La$_3$RhC$_4$ (C2/m, No. 12) / r²SCAN / states at the Fermi level per eV per atom of its element (La 5d): 0.35 / states at the Fermi level per eV per atom of its element (La 4f): 0.053 / states at the Fermi level per eV per atom of its element (Rh 4d): 0.10 / states at the Fermi level per eV per atom of its element (C 2p): 0.085
HfPd$_2$Ag (P4/mmm, No. 123), scandium on the hafnium site (Sc$_{Hf}$), substitution level 1/8 / rev-vdW-DF2 / density of states within about 0.4 eV of the Fermi level: 0.345 states/eV per atom
ordered Sr$_{0.5}$Ca$_{0.5}$TiO$_3$ (Pmc2$_1$, No. 26) / r²SCAN / rms displacement along one axis at 0 K (Sr): 0.040 Å / rms displacement along one axis at 0 K (Ca): 0.052 Å / rms displacement along one axis at 0 K (Ti): 0.039 Å / rms displacement along one axis at 0 K (O): 0.058 Å
Fe$_2$Pd$_6$B (Fm$\bar{3}$m, No. 225), double counting: fixed, bands: r2scan, kelvin: 600 / r2SCAN+DMFT at 600 K with a fixed double counting, paramagnetic / paramagnet's gap by DMFT: 0.0 eV / paramagnet's largest lasting local moment along one axis by DMFT: 2.99 μB / largest instantaneous local moment along one axis by DMFT: 3.07 μB
Li3SrCaPN4 (P21/m) / HSE06 / formation energy: -0.87 eV/atom
CsYCdSe$_3$ (Cmcm, No. 63), holes in the valence band / HSE06 with spin–orbit coupling / Seebeck coefficient at 300 K (doping 1e+18 per cm³): 485 μV/K / Seebeck coefficient at 300 K (doping 1e+19 per cm³): 293 μV/K / Seebeck coefficient at 300 K (doping 1e+20 per cm³): 137 μV/K / Seebeck coefficient at 300 K (doping 1e+21 per cm³): 34 μV/K
Ga$_2$BiAs (R3m, No. 160) / PET-OMAD-S (machine-learned potential) / volume: 27.0 Å³/atom
YCu$_2$Zn$_3$ (P6/mmm, No. 191) / r²SCAN / width of hyperbolic range: 0.00 eV / mean interband ε2 from 800 to 2500 nm: 36